{"formula": "KAg3Mn(CN)6", "sg": "P312", "xc": "r2SCAN meta-GGA", "rms vibrational amplitude of carbon in the c direction at 298 K [Å]": 0.153, "square root of the mean-square displacement (MSD) of C along an axis normal to c at 298 K [Å]": 0.200, "rms vibrational amplitude of nitrogen in the c direction at 298 K [Å]": 0.151, "square root of the mean-square displacement (MSD) of N along an axis normal to c at 298 K [Å]": 0.200}
{"formula": "Ba6Lu2W3O18", "sg": "R-3m, no. 166", "xc": "r2SCAN meta-GGA", "rms vibrational amplitude of barium in the c direction at 298 K [Å]": 0.086, "square root of the mean-square displacement (MSD) of Ba along an axis normal to c at 298 K [Å]": 0.085, "rms vibrational amplitude of lutetium in the c direction at 298 K [Å]": 0.059, "square root of the mean-square displacement (MSD) of Lu along an axis normal to c at 298 K [Å]": 0.058, "rms vibrational amplitude of tungsten in the c direction at 298 K [Å]": 0.057, "square root of the mean-square displacement (MSD) of W along an axis normal to c at 298 K [Å]": 0.057}
{"formula": "LaCrSe3", "sg": "Pnma", "xc": "r2SCAN meta-GGA", "root-mean-square displacement of selenium atoms along a at 298 K [Å]": 0.085, "root mean square displacement (RMSD) of Se along the crystallographic b axis at 298 K [Å]": 0.081, "rms vibrational amplitude of selenium in the c direction at 298 K [Å]": 0.084}
{"formula": "Cu2ScAlO4", "sg": "P-3m1, no. 164", "xc": "r2SCAN meta-GGA", "rms vibrational amplitude of oxygen in the c direction at 298 K [Å]": 0.065, "square root of the mean-square displacement (MSD) of O along an axis normal to c at 298 K [Å]": 0.076}
{"formula": "magnesium metasilicate post-perovskite", "xc": "r2SCAN meta-GGA", "root-mean-square displacement of magnesium atoms along a at 298 K [Å]": 0.062, "root mean square displacement (RMSD) of Mg along the crystallographic b axis at 298 K [Å]": 0.067, "rms vibrational amplitude of magnesium in the c direction at 298 K [Å]": 0.100, "root-mean-square displacement of silicon atoms along a at 298 K [Å]": 0.049, "root mean square displacement (RMSD) of Si along the crystallographic b axis at 298 K [Å]": 0.052, "rms vibrational amplitude of silicon in the c direction at 298 K [Å]": 0.051}
{"formula": "CH5ClNO3PZn", "sg": "P21/c", "xc": "r2SCAN+rVV10", "root-mean-square displacement of nitrogen atoms along a at 298 K [Å]": 0.125, "root mean square displacement (RMSD) of N along the crystallographic b axis at 298 K [Å]": 0.149, "rms vibrational amplitude of nitrogen in the c direction at 298 K [Å]": 0.134, "root-mean-square displacement of hydrogen atoms along a at 298 K [Å]": 0.196, "root mean square displacement (RMSD) of H along the crystallographic b axis at 298 K [Å]": 0.211, "rms vibrational amplitude of hydrogen in the c direction at 298 K [Å]": 0.199}
{"formula": "Ca4(CN2)N2", "sg": "Pnma, no. 62", "xc": "r2SCAN meta-GGA", "root-mean-square displacement of calcium atoms along a at 298 K [Å]": 0.085, "root mean square displacement (RMSD) of Ca along the crystallographic b axis at 298 K [Å]": 0.085, "rms vibrational amplitude of calcium in the c direction at 298 K [Å]": 0.092, "root-mean-square displacement of carbon atoms along a at 298 K [Å]": 0.098, "root mean square displacement (RMSD) of C along the crystallographic b axis at 298 K [Å]": 0.102, "rms vibrational amplitude of carbon in the c direction at 298 K [Å]": 0.102}
{"formula": "YbAuIn", "sg": "P-62m, no. 189", "xc": "r2SCAN meta-GGA", "rms vibrational amplitude of ytterbium in the c direction at 298 K [Å]": 0.098, "square root of the mean-square displacement (MSD) of Yb along an axis normal to c at 298 K [Å]": 0.100, "rms vibrational amplitude of gold in the c direction at 298 K [Å]": 0.105, "square root of the mean-square displacement (MSD) of Au along an axis normal to c at 298 K [Å]": 0.099, "rms vibrational amplitude of indium in the c direction at 298 K [Å]": 0.109, "square root of the mean-square displacement (MSD) of In along an axis normal to c at 298 K [Å]": 0.095}
{"formula": "Cd4Te3S", "sg": "Pmn21", "xc": "r2SCAN+rVV10", "root-mean-square displacement of cadmium atoms along a at 298 K [Å]": 0.152, "root mean square displacement (RMSD) of Cd along the crystallographic b axis at 298 K [Å]": 0.154, "rms vibrational amplitude of cadmium in the c direction at 298 K [Å]": 0.155, "root-mean-square displacement of tellurium atoms along a at 298 K [Å]": 0.134, "root mean square displacement (RMSD) of Te along the crystallographic b axis at 298 K [Å]": 0.135, "rms vibrational amplitude of tellurium in the c direction at 298 K [Å]": 0.134}
{"formula": "Fe2InSnO6", "sg": "P1, no. 1", "xc": "r2SCAN+U", "root-mean-square displacement of iron atoms along a at 298 K [Å]": 0.067, "root mean square displacement (RMSD) of Fe along the crystallographic b axis at 298 K [Å]": 0.068, "rms vibrational amplitude of iron in the c direction at 298 K [Å]": 0.074, "root-mean-square displacement of indium atoms along a at 298 K [Å]": 0.062, "root mean square displacement (RMSD) of In along the crystallographic b axis at 298 K [Å]": 0.062, "rms vibrational amplitude of indium in the c direction at 298 K [Å]": 0.071}
{"formula": "CoNi8", "sg": "I4/mmm, no. 139", "xc": "r2SCAN meta-GGA", "rms vibrational amplitude of cobalt in the c direction at 298 K [Å]": 0.062, "square root of the mean-square displacement (MSD) of Co along an axis normal to c at 298 K [Å]": 0.064, "rms vibrational amplitude of nickel in the c direction at 298 K [Å]": 0.063, "square root of the mean-square displacement (MSD) of Ni along an axis normal to c at 298 K [Å]": 0.063}
{"formula": "BiMgMnO6", "sg": "P-1, no. 2", "xc": "r2SCAN meta-GGA", "root-mean-square displacement of manganese atoms along a at 298 K [Å]": 0.061, "root mean square displacement (RMSD) of Mn along the crystallographic b axis at 298 K [Å]": 0.065, "rms vibrational amplitude of manganese in the c direction at 298 K [Å]": 0.069, "root-mean-square displacement of oxygen atoms along a at 298 K [Å]": 0.080, "root mean square displacement (RMSD) of O along the crystallographic b axis at 298 K [Å]": 0.084, "rms vibrational amplitude of oxygen in the c direction at 298 K [Å]": 0.092}
{"formula": "GeTa2O6", "sg": "Cc", "xc": "r2SCAN meta-GGA", "root-mean-square displacement of oxygen atoms along a at 298 K [Å]": 0.080, "root mean square displacement (RMSD) of O along the crystallographic b axis at 298 K [Å]": 0.084, "rms vibrational amplitude of oxygen in the c direction at 298 K [Å]": 0.079}
{"formula": "SrLaCuTe2Se", "sg": "Cmcm, no. 63", "xc": "r2SCAN+rVV10", "root-mean-square displacement of strontium atoms along a at 298 K [Å]": 0.099, "root mean square displacement (RMSD) of Sr along the crystallographic b axis at 298 K [Å]": 0.113, "rms vibrational amplitude of strontium in the c direction at 298 K [Å]": 0.149, "root-mean-square displacement of lanthanum atoms along a at 298 K [Å]": 0.088, "root mean square displacement (RMSD) of La along the crystallographic b axis at 298 K [Å]": 0.107, "rms vibrational amplitude of lanthanum in the c direction at 298 K [Å]": 0.091}
{"formula": "Zr2Ag", "sg": "I4/mmm, no. 139", "xc": "r2SCAN meta-GGA", "rms vibrational amplitude of zirconium in the c direction at 298 K [Å]": 0.087, "square root of the mean-square displacement (MSD) of Zr along an axis normal to c at 298 K [Å]": 0.078, "rms vibrational amplitude of silver in the c direction at 298 K [Å]": 0.115, "square root of the mean-square displacement (MSD) of Ag along an axis normal to c at 298 K [Å]": 0.111}
{"formula": "YIn(PO4)2", "sg": "I-4m2, no. 119", "xc": "r2SCAN meta-GGA", "rms vibrational amplitude of yttrium in the c direction at 298 K [Å]": 0.053, "square root of the mean-square displacement (MSD) of Y along an axis normal to c at 298 K [Å]": 0.065, "rms vibrational amplitude of indium in the c direction at 298 K [Å]": 0.058, "square root of the mean-square displacement (MSD) of In along an axis normal to c at 298 K [Å]": 0.072, "rms vibrational amplitude of phosphorus in the c direction at 298 K [Å]": 0.051, "square root of the mean-square displacement (MSD) of P along an axis normal to c at 298 K [Å]": 0.066}
{"formula": "lanthanum fluoride selenide (LaSeF)", "sg": "P63/mmc, no. 194", "xc": "r2SCAN meta-GGA", "rms vibrational amplitude of lanthanum in the c direction at 298 K [Å]": 0.089, "square root of the mean-square displacement (MSD) of La along an axis normal to c at 298 K [Å]": 0.074, "rms vibrational amplitude of selenium in the c direction at 298 K [Å]": 0.083, "square root of the mean-square displacement (MSD) of Se along an axis normal to c at 298 K [Å]": 0.093, "rms vibrational amplitude of fluorine in the c direction at 298 K [Å]": 0.116, "square root of the mean-square displacement (MSD) of F along an axis normal to c at 298 K [Å]": 0.088}
{"formula": "cesium nitrate (CsNO3)", "sg": "P31, no. 144", "xc": "r2SCAN meta-GGA", "rms vibrational amplitude of cesium in the c direction at 298 K [Å]": 0.158, "square root of the mean-square displacement (MSD) of Cs along an axis normal to c at 298 K [Å]": 0.160, "rms vibrational amplitude of nitrogen in the c direction at 298 K [Å]": 0.148, "square root of the mean-square displacement (MSD) of N along an axis normal to c at 298 K [Å]": 0.148, "rms vibrational amplitude of oxygen in the c direction at 298 K [Å]": 0.198, "square root of the mean-square displacement (MSD) of O along an axis normal to c at 298 K [Å]": 0.202}
{"formula": "V3S", "sg": "I-42m", "xc": "r2SCAN meta-GGA", "rms vibrational amplitude of vanadium in the c direction at 298 K [Å]": 0.063, "square root of the mean-square displacement (MSD) of V along an axis normal to c at 298 K [Å]": 0.065, "rms vibrational amplitude of sulfur in the c direction at 298 K [Å]": 0.063, "square root of the mean-square displacement (MSD) of S along an axis normal to c at 298 K [Å]": 0.072}
{"formula": "BaSe2S", "sg": "P-421m, no. 113", "xc": "r2SCAN+rVV10", "rms vibrational amplitude of barium in the c direction at 298 K [Å]": 0.102, "square root of the mean-square displacement (MSD) of Ba along an axis normal to c at 298 K [Å]": 0.130, "rms vibrational amplitude of selenium in the c direction at 298 K [Å]": 0.128, "square root of the mean-square displacement (MSD) of Se along an axis normal to c at 298 K [Å]": 0.111, "rms vibrational amplitude of sulfur in the c direction at 298 K [Å]": 0.116, "square root of the mean-square displacement (MSD) of S along an axis normal to c at 298 K [Å]": 0.124}
{"formula": "UVSe3", "sg": "Pnma", "xc": "r2SCAN meta-GGA", "root-mean-square displacement of selenium atoms along a at 298 K [Å]": 0.087, "root mean square displacement (RMSD) of Se along the crystallographic b axis at 298 K [Å]": 0.092, "rms vibrational amplitude of selenium in the c direction at 298 K [Å]": 0.093}
{"formula": "MgZn2TeO6", "sg": "C2/c, no. 15", "xc": "r2SCAN meta-GGA", "root-mean-square displacement of magnesium atoms along a at 298 K [Å]": 0.090, "root mean square displacement (RMSD) of Mg along the crystallographic b axis at 298 K [Å]": 0.069, "rms vibrational amplitude of magnesium in the c direction at 298 K [Å]": 0.067, "root-mean-square displacement of zinc atoms along a at 298 K [Å]": 0.079, "root mean square displacement (RMSD) of Zn along the crystallographic b axis at 298 K [Å]": 0.080, "rms vibrational amplitude of zinc in the c direction at 298 K [Å]": 0.078}
{"formula": "Ag2CdSiS4", "sg": "Pmn21", "xc": "r2SCAN meta-GGA", "root-mean-square displacement of silver atoms along a at 298 K [Å]": 0.206, "root mean square displacement (RMSD) of Ag along the crystallographic b axis at 298 K [Å]": 0.170, "rms vibrational amplitude of silver in the c direction at 298 K [Å]": 0.162, "root-mean-square displacement of cadmium atoms along a at 298 K [Å]": 0.139, "root mean square displacement (RMSD) of Cd along the crystallographic b axis at 298 K [Å]": 0.148, "rms vibrational amplitude of cadmium in the c direction at 298 K [Å]": 0.144}
{"formula": "Cu6GeWS8", "sg": "P63mc, no. 186", "xc": "r2SCAN meta-GGA", "rms vibrational amplitude of sulfur in the c direction at 298 K [Å]": 0.092, "square root of the mean-square displacement (MSD) of S along an axis normal to c at 298 K [Å]": 0.095}